Compound  Symmetry  System  Theory  Remark  Result
tetragonal calcium disilicide  #141  -  WC  doubtful: it includes the strain energy of another functional's geometry  relative energy E_rel (reference: R-3m structure) -1.58 meV atom⁻¹
zinc-blende mercury sulfide  -  -  HSE06 with spin-orbit coupling  -  E_g^dir − E_g (HSE06+SOC) 0.00 eV; valley splitting energy at the top of the valence band with the HSE06 hybrid functional 0.000 meV
orthorhombic SrK2Br3Cl  #58  -  r2SCAN meta-GGA  -  calculated band-gap energy 5.04 eV
Ca2Pt2Si  C2/c  wavelength: 633, thickness: 10  DFT (PBEsol)  -  smallest principal plasma frequency ħω_p 2.17 eV; ratio of the second-largest to the largest principal plasma energy 0.40; reflectance (633 nm) 53 %; plasmonic figure of merit −ε′/ε″ at 633 nm 0.00; L* 77; CIELAB red–green component 0.00
rhombohedral erbium iodide  #148  -  rev-vdW-DF2  4f moments left out  magnetic moment per atom 0.00 μB/atom
tetragonal ReNaGe4  #140  -  r2SCAN meta-GGA  -  crystallographic density D_x 6.68 g cm⁻³; energy relative to competing phases 137 meV atom⁻¹; cohesive energy E_c 3.96 eV/atom; Fermi-level density of states 0.24 per eV per atom
hexagonal InRhHo  #189  -  r2SCAN meta-GGA  -  abs(ΔV) per H atom added 1.9 Å³
α-titanium  -  -0.8% biaxial strain parallel to (0001)  WC  -  frequency of the lowest Γ-point optical mode (negative values denote imaginary frequencies) 120.3 cm-1